Computed values

At the HSE06 + SOC level, positive charge carriers (holes) in cubic strontium dinitrate in Pa$\bar{3}$, no. 205 (remark: The holes are so heavy that they may hop rather than move in bands, which the calculation assumes) shows a S (600 K, doping 1e+18 cm⁻³) of 837 μV K⁻¹, a S (600 K, doping 1e+19 cm⁻³) of 638 μV K⁻¹, a S (600 K, doping 1e+20 cm⁻³) of 440 μV K⁻¹ and a S (600 K, doping 1e+21 cm⁻³) of 240 μV K⁻¹.
According to DFT-r2SCAN, tetragonal ScMnFeSi$_{2}$ in I$\bar{4}$m2, no. 119 has an ε$_{2}$^inter(0.5 eV) of 35, an ε$_{2}$^inter(0.75 eV) of 41, an ε$_{2}$^inter(1 eV) of 37, an ε$_{2}$^inter(1.25 eV) of 28, an ε$_{2}$^inter(1.5 eV) of 24 and an ε$_{2}$^inter(2 eV) of 17.
According to r²SCAN+U, orthorhombic MgNi$_{2}$O$_{3}$ in Immm, no. 71 (at 300 K) has a frequency at which the normalised accumulated lattice thermal conductivity for 100 nm crystallites reaches 50% of 147 cm⁻¹ and a frequency at which the normalised accumulated lattice thermal conductivity for 100 nm crystallites reaches 90% of 345 cm⁻¹.
At the DFT-r2SCAN level, tetragonal SrLa$_{2}$Cu$_{2}$O$_{6}$ in I4/mmm, no. 139 shows a shear elastic modulus of 71.2 GPa, a modulus of elasticity in tension of 183 GPa, a Poisson ratio (ν) of 0.28, a ρ of 6.65 g/cm³, an inverse volume compressibility of 140 GPa and an elastic anisotropy (universal index) of 0.23.
According to r²SCAN + SOC, electrons in the conduction band of hexagonal ErAgGe in P$\bar{6}$2m, no. 189 (remark: The undoped crystal's own electrons and holes change the coefficient by 10 μV/K or more up to 10²⁰ per cm³ at 300 K, up to 10²¹ at 600 K and up to 10²¹ at 900 K, and the second set's often at heavier doping and lower temperature too. Those values hang on the overlap, and on giving electrons and holes the same relaxation time. r2SCAN can close a real gap. In the DFT code and without spin-orbit coupling, HSE06 gives these bands no gap) has a max. power factor/τ (T = 300 K) of 1.9 ×10¹⁰ W/(m K² s), a max. power factor/τ (T = 600 K) of 4.6 ×10¹⁰ W/(m K² s) and a max. power factor/τ (T = 900 K) of 8.2 ×10¹⁰ W/(m K² s).
At the DFT (LDA) level, orthorhombic CuCd in Pnma, no. 62 shows a formation enthalpy of 0.0 eV per atom.
In the lab, Cu2ZnSiSe4 (Pmn21) shows a density of 5.242 g/cm³ (wurtz-stannite, 300 K, X-ray). At the DFT-PBEsol level, wurtzstannite copper zinc silicon selenide shows a ρ of 5.38 g/cm³ and an energy above the lowest-energy combination of other phases of 5 meV per atom.
According to r²SCAN with HSE06 band edges, an interstitial Al atom ($\mathrm{Al_{i}}$) in rutile titanium(IV) oxide (remark: further charges may be stable) has a no-phonon line energy for hole trapping by the defect in charge state +2 of 3.21 eV, a Franck–Condon relaxation energy on hole trapping by the +2 charge state of 0.69 eV, an average phonon energy for hole capture in charge state +2 of 81 meV, a HR factor S, lower limit (h⁺ capture, charge state +2) of 8.4, a classical nonradiative hole-trapping barrier (defect charge +2 before capture) of 2.32 eV and an emission maximum assuming radiative hole capture by a center of charge +2 of 2.53 eV.
According to r²SCAN shifted to the HSE06 gap, tetragonal ThPaSi$_{2}$O$_{8}$ in I$\bar{4}$m2, no. 119 has a n(0) of 1.79, a high-frequency relative permittivity of 3.22, a refractive index at 589 nm of 1.81, a Δn(λ → ∞) of 0.046, a birefringence Δn at 589 nm of 0.046 and a constringence of 57.
According to r²SCAN+SOC, the (110) surface of MgPdAuZn in F-43m (8.8 Å film) has a WF of 4.3 eV.
At the r²SCAN with HSE06 band edges level, a native Hf interstitial ($\mathrm{Hf_{i}}$) in rhombohedral Ca$_{2}$Hf$_{7}$O$_{16}$ in R$\bar{3}$, no. 148 shows a no-phonon line energy for hole trapping by the defect in charge state +3 of 3.44 eV, a Franck–Condon relaxation energy on hole trapping by the +3 charge state of 1.02 eV, an average phonon energy for hole capture in charge state +3 of 63 meV, a classical nonradiative hole-trapping barrier (defect charge +3 before capture) of 1.43 eV, an emission maximum assuming radiative hole capture by a center of charge +3 of 2.42 eV and a full width at half maximum of the emission band at 300 K for hole capture at charge +3 of 0.65 eV.
According to SOGGA, Nb$_{2}$CuC MAX phase has an electronic DOS in a window of about ±0.4 eV centered on the Fermi energy of 0.674 states/eV per atom.
At the PET-OMat-S (machine-learned potential) level, Y4HfZrP6 in Cmmm shows a cell volume per atom of 21 Å^3/atom.
At the r²SCAN+rVV10 level, monoclinic MgMnF$_{5}$ in C2/c, no. 15 (remark: the magnetic order is undecided) shows a max. atomic moment of 3.21 μ_B, a saturation magnetisation μ_0M_s of 0.00 T and an energy change from FM to the most stable non-FM ordering of -1 meV per magnetic atom.
At the DFT-r2SCAN level, monoclinic Ti$_{4}$Rh$_{3}$Pt$_{2}$ in C2/m, no. 12 (remark: metallic, and in good metals electrons carry most of the heat) shows a K/μ of 3.24, a speed of sound (longitudinal) of 5.03 km/s, a transverse sound velocity of 2.35 km/s, an average elastic wave velocity v$_{m}$ of 2.65 km/s, a Θ$_{D}$ of 319 K and a minimum lattice contribution to the thermal conductivity of 0.89 W m⁻¹ K⁻¹.
According to DFT-r2SCAN, a neutral vacant O site ($\mathrm{Va_{O}}$) in LiNbO3-type magnesium metastannate (O-rich) has a defect formation energy without geometry optimisation of 5.21 eV and a variation of the total magnetic moment of 0.0 μ_B.
At the r²SCAN+rVV10 level, triclinic PbRuF$_{7}$ in P$\bar{1}$, no. 2 shows a cell volume per atom of 13 Å^3/atom.
At the r²SCAN+rVV10 shifted to the HSE06 gap level, rhombohedral thallium metaniobate in R$\bar{3}$, no. 148 shows an optical absorption edge at 1 μm⁻¹ (direct transitions only) of 3.99 eV, a computed absorption onset relative to the band gap of 0.89 eV, an optical absorption edge at 10 μm⁻¹ (direct transitions only) of 4.24 eV, a 589 nm absorption coefficient due to k-conserving transitions of 0.00 per μm and a maximum theoretical PV efficiency for a 0.5-micrometer-thick absorber (direct absorption only) of 0.0 %.
According to DFT-HSE06, holes trapped by the film itself in amorphous Al3O3N (mean over sites) (remark: this method missed its lab check in oxides; a learned potential made the glass) has an ε$_{vert}$(+1→0) − E$_{VBM}$ of 2.72 eV and an unrelaxed charge transition level, energy below E$_{CBM}$, +1 → 0 in the +1 geometry of 1.85 eV.
At the DFT-HSE06 level, interstitial N in amorphous Zr2Al2O7 (mean over sites) (remark: this method missed its lab check; a learned potential made the glass) shows an ε$_{vert}$(0→+1) − E$_{VBM}$ of 0.36 eV, an unrelaxed charge transition level, energy below E$_{CBM}$, 0 → +1 in the 0 geometry of 4.86 eV, an ε$_{vert}$(0→-1) − E$_{VBM}$ of 4.63 eV, an unrelaxed charge transition level, energy below E$_{CBM}$, 0 → -1 in the 0 geometry of 0.64 eV, an ε$_{vert}$(-1→0) − E$_{VBM}$ of 0.83 eV and an unrelaxed charge transition level, energy below E$_{CBM}$, -1 → 0 in the -1 geometry of 4.39 eV.
At the r²SCAN shifted to the HSE06 gap level, Ca3In2NpN6 in C2/m shows an optical absorption edge at 1 μm⁻¹ (direct transitions only) of 2.80 eV, a computed absorption onset relative to the band gap of 0.07 eV, an optical absorption edge at 10 μm⁻¹ (direct transitions only) of 2.87 eV, a 589 nm absorption coefficient due to k-conserving transitions of 0.00 per μm and a maximum theoretical PV efficiency for a 0.5-micrometer-thick absorber (direct absorption only) of 6.9 %.
According to r²SCAN+rVV10 with HSE06 band edges, hexagonal AuSn(10$\bar{1}$0)/tetragonal AuI(001) (remark: this method failed a lab check: a barrier's change between two metals on one substrate) has an n-type barrier height of 1.17 eV and a p-type barrier height of 0.928 eV.
According to r²SCAN+rVV10, the (02-21) surface of Ag3VSe3S in R3m (ending in V over S, from the bulk band edges) has a surface ionization energy of 4.9 eV.
At the DFT-r2SCAN level, rhombohedral YHf$_{3}$N$_{3}$ in R3m, no. 160 shows a cell volume per atom of 14 Å^3/atom.